Simulation summary

r2SCAN gives NdInOSe2 (No. 129) a DOS within ~0.2 eV of EF of 0.877 states/eV per atom, a degree of spin polarisation around EF of 99.03 % and a maximum atom-resolved spin moment of 2.727 μ_B.
PET-OMAD-S (machine-learned potential) predicts that YRh4CuGa2 (No. 123) (remark: without LO-TO splitting) has a highest Γ-point phonon frequency of 244 cm-1.
r2SCAN gives Y2Pt3AgSn4 (No. 115) a ⟨ε2^inter⟩ (800–2500 nm) of 22.
PBEsol predicts that ordered Hf0.75Zr0.25O2 (No. 115) ((110) biaxial strain, ε = -3%) has an average volume per atom of 10.3 Å³/atom.